DFT results

Formula  Symmetry  Functional  Result
rhombohedral InFeNAs  R3m  MACE-MPA-0 (machine-learned potential)  volume of the conventional unit cell (hexagonal axes, 24 atoms) 397.5 Å³; volume per atom 16.56 Å³
Sc16TiGe15O56  R-3m  r2SCAN  volume of the unit cell (hexagonal axes) 2672 Å³; number of atoms in the cell 264; volume per atom 10.12 Å³
transjordanite (Ni₂P)  -  AM05  unit cell volume (Z = 3) 96.21 Å³; volume per atom 10.69 Å³
tetragonal Hf₂RePt  P4/mmm  optB88-vdW  cell volume V (4 atoms) 71.58 Å³
orthorhombic Y₃Ag₄Zn₂  Amm2  r2SCAN  unit-cell volume (18 atoms) 381.2 Å³
tetragonal Sc₃VRu₄  P4/mmm  r2SCAN  cell volume V 124.0 Å³; number of formula units Z 1
tetragonal Cu₅AgBe₄  P4/m  r2SCAN  volume of the unit cell (Z = 1) 106.3 Å³
CrB-type CaSi  -  PET-OMat-S (machine-learned potential)  unit-cell volume (Z = 4) 190.3 Å³
Pb3SnSe4  P4/mmm  MACE-MPA-0 (machine-learned potential)  unit-cell volume (Z = 1) 236.7 Å³; volume per atom 29.59 Å³
Sr2ScSbO6  C2/m  r2SCAN  volume of the conventional unit cell 260.6 Å³; number of formula units Z 2
tetragonal Ag₂CdGeTe₄  I4̄2m  PBEsol  cell volume V 499.6 Å³; number of atoms in the cell 16
orthorhombic CsCu₆O₈  Pmmm  r2SCAN  conventional cell volume (Z = 3) 667.8 Å³; volume per atom 14.84 Å³
zinc-blende CdO  -  AM05  unit cell volume 131.5 Å³; number of formula units Z 4
ZrPt3SSe7  P3m1  PBE+D3(BJ)  cell volume V 250.3 Å³; number of atoms in the cell 12
rhombohedral MgTiF₆  R3̄  r2SCAN+D3(BJ)-ATM  volume of the unit cell (hexagonal axes) 304.9 Å³; number of atoms in the cell 24
orthorhombic Ta₃WCN₂  Imm2  PET-OMAD-S (machine-learned potential)  cell volume V 161.5 Å³; number of atoms in the cell 14; volume per atom 11.53 Å³
CuAu-ordered GaAlAs₂  -  LDA  volume of the conventional unit cell 89.44 Å³; number of formula units Z 1
vacancy-ordered double perovskite Rb₂TeBr₆  -  vdW-DF-cx  unit cell volume 1239 Å³; number of formula units Z 4
orthorhombic HfVP  Pnma  PBE  conventional cell volume 180.0 Å³; number of formula units Z 4; volume per atom 15.00 Å³
rhombohedral Sb  R3̄m  LDA  volume of the unit cell (hexagonal axes, 6 atoms) 178.0 Å³; volume per atom 29.66 Å³
tetragonal AcIrIn₅  P4/mmm  r2SCAN  cell volume (Z = 1) 177.7 Å³; volume per atom 25.39 Å³
orthorhombic CaZnGa₂  Cmcm  r2SCAN+rVV10  unit cell volume (Z = 4) 303.4 Å³
tetragonal Th₄AuAs₃  I4/mmm  r2SCAN+rVV10  volume of the unit cell 436.2 Å³; number of atoms in the cell 16
tetragonal Y₂RuZn₂  I4/mmm  PET-OMat-S (machine-learned potential)  unit cell volume 204.7 Å³; number of formula units Z 2
luzonite-type InGa₃P₄  -  r2SCAN  cell volume 172.5 Å³; number of formula units Z 1
trigonal In₄Al₂N₃As₃  P3m1  MACE-MPA-0 (machine-learned potential)  unit cell volume 239.5 Å³; number of formula units Z 1; volume per atom 19.96 Å³
monoclinic MgRhSi₂  P2₁/m  HSEsol  conventional cell volume 125.3 Å³; number of atoms in the cell 8; volume per atom 15.67 Å³
triclinic Mg₃Rh  P1̄  r2SCAN  unit cell volume (Z = 3) 215.2 Å³; volume per atom 17.93 Å³
trigonal Sr₇CaTa₃₂O₈₈  P312  r2SCAN  unit cell volume 1676 Å³; number of formula units Z 1
orthorhombic Ta₅V₃N₈  Amm2  r2SCAN  cell volume (Z = 2) 316.4 Å³
InMoN2  P-3  r2SCAN  unit cell volume 605.8 Å³; number of atoms in the cell 48
trigonal LaZrPt₂Ge₂  P3̄m1  r2SCAN  volume of the conventional unit cell (Z = 1) 121.2 Å³; volume per atom 20.19 Å³